Compound & Space group & Method & E_f [eV atom⁻¹] \\
\hline
NpPo & R-3m & r2SCAN+rVV10 & -0.8 \\
AlGaPtRu & F-43m & revTPSS & -0.7 \\
Sr3PbO4 & I4mm & rVV10 & -2.3 \\
Al2Pd11NiTa2 & I4/mmm & PET-OMat-S (machine-learned potential) & -0.6 \\
Pt2P & Cmc21 & r²SCAN & -0.4 \\
Ga2TlKBr8 & R-3 & r2SCAN+rVV10 & -1.2 \\
K2CoBr5 & I4mm & r2SCAN+U+rVV10 & -1.2 \\
Cu2AuGeTe4 & Ama2 & GGA-PBEsol & 0.0 \\
Y3Cu2CmO8 & P4mm & r²SCAN & -2.9 \\
KB6 (potassium hexaboride) & Pm-3m & vdW-DF2 & -0.2 \\
NaCu3HfTiO6 & P6322 & r²SCAN & -2.2 \\
CdCu2SiTeS3 & Cm & r²SCAN & -0.5 \\